Simulation summary

## TiW2O8 (space group C2/m)
Boltzmann equation in r²SCAN+rVV10 results
off-diagonal fraction κ_OD/κ_L at 300 K (BTE, r2SCAN): 11.70 %
lattice thermal conductivity anisotropy ratio κ_max/κ_min at 300 K (BTE, r2SCAN): 2.43
lattice thermal conductivity along the least conductive direction at 300 K (BTE, r2SCAN): 2.13 W m⁻¹ K⁻¹
⟨Γ/ω⟩ (phonon BTE, r2SCAN, 300 K): 3.70 %
mean phonon thermal conductivity κ_ph at 300 K calculated using r2SCAN with van der Waals corrections: 3.87 W m⁻¹ K⁻¹

## AgMg2InTe4 (space group I-42m)
Boltzmann equation in r²SCAN+rVV10 results
off-diagonal fraction κ_OD/κ_L at 300 K (BTE, r2SCAN): 2.87 %
lattice thermal conductivity anisotropy ratio κ_max/κ_min at 300 K (BTE, r2SCAN): 1.07
lattice thermal conductivity along the least conductive direction at 300 K (BTE, r2SCAN): 2.37 W m⁻¹ K⁻¹
⟨Γ/ω⟩ (phonon BTE, r2SCAN, 300 K): 1.68 %
mean phonon thermal conductivity κ_ph at 300 K calculated using r2SCAN with van der Waals corrections: 2.5 W m⁻¹ K⁻¹